First-principles data

Nb2TaTi (space group F-43m) / DFT-r2SCAN / Ti magnetic moment 0.71 μ_B / Ta magnetic moment 0.20 μ_B
TaMnFeAl (space group F-43m) / DFT-r2SCAN / Ta magnetic moment -0.57 μ_B / Mn magnetic moment 3.32 μ_B / Fe magnetic moment 2.54 μ_B / Al magnetic moment -0.04 μ_B
AuFePd6 (space group P4/mmm) / DFT-r2SCAN / Fe magnetic moment 3.56 μ_B
CGe2Ti2Y2 (space group I4/mmm) / DFT-r2SCAN / Y magnetic moment 0.10 μ_B / Ti magnetic moment 0.41 μ_B / Ge magnetic moment -0.06 μ_B / C magnetic moment -0.08 μ_B
MnV8 (space group I4/mmm) / DFT-r2SCAN / Mn magnetic moment -1.19 μ_B
CrNp2Te6Tl3 (space group C2/m) / r2SCAN+rVV10 / Cr magnetic moment 3.39 μ_B / Np magnetic moment 3.80 μ_B
CrNi5Rh6 (space group Cmmm) / DFT-r2SCAN / Cr magnetic moment -2.55 μ_B
Ca4F12Rb3 (space group Im-3) / DFT-r2SCAN / F magnetic moment 0.08 μ_B